Computed values

formula, symmetry, method, mean polar phonon frequency [cm⁻¹]
MgMnTe2, P-4m2, derived from displacements and Berry phases for the dielectric response (r²SCAN), 208